Simulation summary

With PET-OMat-S (machine-learned potential), we obtain for PtCu4 (space group R-3m) a cell volume V (hexagonal axes) of 192.3 Å³ and a number of formula units Z of 3.
Calculations on LaAu2Zn2 (space group Fmmm) with PBEsol yield a cell volume V (Z = 4) of 405.2 Å³ and a volume per atom of 20.26 Å³.
Calculations on K2SiO3 (space group P21/c) with r²SCAN yield a cell volume V of 1202 Å³ and a number of atoms in the cell of 72.
With r²SCAN, we obtain for La3Pd4Ga4 (space group Immm) a cell volume V (Z = 2) of 452.1 Å³.
With r²SCAN, we obtain for Cs3Ag3Bi2 (space group I-43m) a cell volume V (32 atoms) of 1268 Å³.
With r²SCAN+rVV10, we obtain for Rb2InGe4As7 (space group Cm) a cell volume V of 773.1 Å³ and a number of atoms in the cell of 28.
Calculations on Sr5Ta4O15 (space group P-3m1) with HSE06 yield a cell volume V of 320.4 Å³ and a number of atoms in the cell of 24.
Calculations on CeCu2Si2 (space group I4/mmm) with B3LYP yield a cell volume V (10 atoms) of 175.0 Å³ and a volume per atom of 17.50 Å³.